We ran revPBE on zinc-blende cadmium telluride (F-43m) and found that its cell volume (8 atoms) is 299.5 Å³.
We ran LDA on BeSnSb2 (I-42d) and found that its cell volume is 426.3 Å³, its number of atoms in the cell is 16 and its volume per atom is 26.64 Å³.
When ZnInGaTe4 (C2) is calculated with PBEsol, the cell volume (14 atoms) is 435.2 Å³.
We ran r2SCAN on MnPdAs (P-62m) and found that its cell volume is 145.3 Å³, its number of atoms in the cell is 9 and its volume per atom is 16.14 Å³.
We ran r2SCAN on Hg3PbSe4 (P-43m) and found that its cell volume (Z = 1) is 255.9 Å³ and its volume per atom is 31.99 Å³.
We ran PET-MAD-S 1.6 (machine-learned potential) on B2 tin telluride and found that its cell volume (2 atoms) is 58.65 Å³.
We ran GAM on RhAsSe (P213) and found that its cell volume is 225.0 Å³ and its number of formula units Z is 4.
When Ga2NAs (Pmn21) is calculated with PBE, the cell volume is 135.8 Å³ and the number of formula units Z is 2.
We ran r2SCAN on monoclinic MoNi2Rh2 (C2/m) and found that its cell volume is 256.0 Å³ and its number of atoms in the cell is 20.
We ran HSE06 on CdZn2Se3 (Cc) and found that its cell volume is 598.8 Å³, its number of formula units Z is 4 and its volume per atom is 24.95 Å³.
We ran PBEsol on tetragonal Nb4CuIn (I422) and found that its cell volume (Z = 2) is 209.0 Å³.
We ran r2SCAN on monoclinic Y2AgIn2 (P2_1/m) and found that its cell volume is 510.8 Å³ and its number of atoms in the cell is 20.
When monoclinic SrIn (C2/m) is calculated with PET-OMat-S (machine-learned potential), the cell volume is 297.6 Å³ and the number of formula units Z is 4.
When rutile-type ruthenium dioxide is calculated with r2SCAN, the cell volume is 62.88 Å³ and the number of atoms in the cell is 6.
When hexagonal Ti2NbWC4 (P6_3/mmc) is calculated with r2SCAN, the cell volume is 166.4 Å³ and the number of formula units Z is 2.
When tetragonal BaSe3 (barium triselenide) (P-42_1m) is calculated with PET-OMat-S+D3(BJ) (machine-learned potential), the cell volume (8 atoms) is 224.0 Å³ and the volume per atom is 28.00 Å³.
When NiAs-type PtBi (P63/mmc) is calculated with r2SCAN, the cell volume is 92.15 Å³, the number of atoms in the cell is 4 and the volume per atom is 23.04 Å³.
We ran PBE on trigonal Ga2AlN2P (P3m1) and found that its cell volume is 169.1 Å³ and its number of formula units Z is 2.
We ran r2SCAN on KNaMg2P2 (P4mm) and found that its cell volume is 139.3 Å³ and its number of formula units Z is 1.
We ran PBEsol on orthorhombic FeIrSe3 (Cmc2_1) and found that its cell volume (20 atoms) is 334.5 Å³.
When tetragonal Ni5GeAs (P4/mmm) is calculated with HISS, the cell volume (7 atoms) is 81.30 Å³.
When tetragonal Ni2BiCuIn8 (P422) is calculated with PET-OMat-S (machine-learned potential), the cell volume (Z = 1) is 268.6 Å³.
When orthorhombic NH4AuBr3 (Pmc2_1) is calculated with r²SCAN+rVV10, the cell volume is 317.0 Å³, the number of atoms in the cell is 18 and the volume per atom is 17.61 Å³.
We ran MACE-MPA-0+D3(BJ) (machine-learned potential) on monoclinic Cu2CdIn2Se5 (Cm) and found that its cell volume (20 atoms) is 504.4 Å³.
We ran MACE-MPA-0 (machine-learned potential) on anti-K2NiF4-type Ca4As2O and found that its cell volume (Z = 2) is 325.8 Å³.
We ran LDA on B1 zinc telluride and found that its cell volume (8 atoms) is 174.3 Å³.
When orthorhombic RhNiAl2 (Pmma) is calculated with r2SCAN, the cell volume (8 atoms) is 100.3 Å³.
We ran r²SCAN+rVV10 on BeCdSn2P4 (I-4) and found that its cell volume (Z = 2) is 357.1 Å³ and its volume per atom is 22.32 Å³.
When monoclinic W2O5 (tungsten pentoxide) (P2/m) is calculated with r²SCAN+U, the cell volume is 188.3 Å³ and the number of formula units Z is 2.
We ran PBEsol on tetragonal Pt10CdSbSi2 (I4/mmm) and found that its cell volume (Z = 2) is 439.6 Å³.
When monoclinic Sr3Y2Si3 (Pc) is calculated with r2SCAN, the cell volume (80 atoms) is 2442 Å³.
When La2Ni4GeP3 (P4mm) is calculated with PBE, the cell volume (Z = 1) is 159.5 Å³ and the volume per atom is 15.95 Å³.